[PBEsol] tetragonal Mo₂W₄Nb₃Ta₃ in I4/mmm, No. 139: unit cell volume (24 atoms) = 393.3 Å³, volume per atom = 16.39 Å³
[PBE+D3(BJ)] ReSTe in P63mc: unit cell volume = 119.0 Å³, number of atoms in the cell = 6
[MACE-MPA-0 (machine-learned potential)] trigonal SrH₂CdO₂Cl₂ in P3m1, No. 156: unit cell volume (8 atoms) = 143.7 Å³
[r2SCAN] orthorhombic YOF in Fddd, No. 70: unit cell volume (48 atoms) = 635.0 Å³, volume per atom = 13.23 Å³
[r2SCAN] trigonal Fe₃Sr₂BaO₉ in P-3m1, No. 164: unit cell volume (Z = 1) = 173.6 Å³
[PET-OMat-S (machine-learned potential)] PdAu6In in I4/mmm: unit cell volume = 287.3 Å³, number of atoms in the cell = 16, volume per atom = 17.96 Å³
[LDA] tetragonal Al₄RhSrSi₂ in P4/mmm, No. 123: unit cell volume = 142.0 Å³, number of atoms in the cell = 8
[PBEsol] tetragonal CuSi₂ in I4/mcm, No. 140: unit cell volume (Z = 4) = 162.3 Å³, volume per atom = 13.53 Å³